r2SCAN+rVV10 predicts that rhombohedral RhSCl [R3m] has a density of 4.90 g/cm³, an energy above competing phases of -12 meV/atom and a cohesive energy of 4.19 eV/atom. DFT (r2SCAN) predicts that orthorhombic Ca2Tb3GaSi2 [Cmcm] has a density of 5.41 g/cm³ and a states at Fermi level of 0.204 per eV per atom. r2SCAN+rVV10 predicts that Na2NiAuO4 [P2/c] has a density of 6.26 g/cm³ and a cohesive energy of 3.91 eV/atom. DFT (PBEsol) gives trigonal Ru2CuNi [P3m1] a density of 10.89 g/cm³, a mean distance to the nearest neighbour of 2.516 Å, a lattice constant a of 2.641 Å, a lattice constant c of 8.190 Å and a mean distance from the Cu site to its 12 nearest neighbours of 2.602 Å. DFT (r2SCAN) predicts that triclinic Sr2N3 [P1] has a density of 4.42 g/cm³, an energy above competing phases of 92 meV/atom and a cohesive energy of 4.16 eV/atom. r2SCAN+U predicts that monoclinic Mn2Ta2O9 [C2/m] has a density of 7.33 g/cm³ and an energy above competing phases of 54 meV/atom. DFT (r2SCAN) predicts that rhombohedral Na2La2HgO5 [R-3m] has a density of 5.81 g/cm³, an energy above competing phases of 44 meV/atom and a cohesive energy of 4.87 eV/atom. DFT (r2SCAN) predicts that tetragonal Zr2PdH2 [I4/mmm] has a density of 7.47 g/cm³, an energy above competing phases of 60 meV/atom and a states at Fermi level of 0.68 per eV per atom.